DFT results

[r²SCAN+U] βII-lithium iron silicate: hole eff. mass (b direction) = 11 m_0
[r²SCAN+rVV10] triclinic C₆H₁₀N₄O₄ (P1̄): mh* (15° from b) = 5.2 m_0, mh at 7° to [100] = 15 m_0
[r2SCAN meta-GGA] Rb3Li2F5 (I4/mmm): hole eff. mass (ab plane) = 2.1 m_0
[r2SCAN meta-GGA] orthorhombic BaSrGa₄O₈ (Imm2): a-axis hole effective mass = 3.7 m_0, hole effective mass along the c axis = 6.8 m_0, hole eff. mass (b direction) = 11 m_0
[r²SCAN+rVV10] monoclinic Na₂Al₂Se₃S (C2): effective mass of holes at an angle of 24° to [101] = 0.84 m_0, effective mass of holes at an angle of 11° to [101̄] = 1.3 m_0, hole eff. mass (b direction) = 1.8 m_0
[r2SCAN meta-GGA] monoclinic NaScCr₂O₈·2H₂O (C2/c): hole eff. mass (b direction) = 2.9 m_0, mh at 11° to [100] = 12 m_0, hole eff. mass (11° from ab-plane normal) = 33 m_0
[r2SCAN meta-GGA] NaOsF8 (P4/nmm): hole eff. mass (ab plane) = 47 m_0, hole effective mass along the c axis = 17 m_0
[r2SCAN meta-GGA] double perovskite Ca₂InNbO₆: effective mass of holes at an angle of 5° to [101̄] = 4.2 m_0, hole eff. mass (b direction) = 4.3 m_0, effective mass of holes at 25° to the bc-plane normal = 5.3 m_0